Task: estimate the SOGGA result for Ta3CrAl2C2 (#156).
Answer: unit-cell volume (Z = 1) 106.4 Å³ and volume per atom 13.29 Å³

Task: estimate the PBE result for O3-lithium nickelate.
Answer: unit-cell volume (hexagonal axes) 103.0 Å³ and number of formula units Z 3

Task: estimate the r2SCAN+rVV10 result for Ti4CoN2 (#12).
Answer: unit-cell volume 175.0 Å³ and number of formula units Z 2

Q: What does r²SCAN give for MgZn3S2Se2 (#166)?
A: The unit-cell volume (hexagonal axes) is 428.6 Å³ and the number of atoms in the cell is 24.